Li2ZnSiSe4 [P21/c, no. 14] / HSEsol / magnetic moment: 0.00 μB per formula unit